DFT results

[r²SCAN] Sc3CoNi2 (space group P4/mmm): magnetic moment per formula unit = 0.88 μB
[r²SCAN] rhombohedral SrNi₃ (space group R-3m): magnetic moment per formula unit = 0.89 μB
[LDA] Ir6BeGa4Al (space group P4mm): magnetic moment per formula unit = 0.00 μB
[r²SCAN] CrMn6P4 (space group P-6m2): magnetic moment = 18.51 μB per formula unit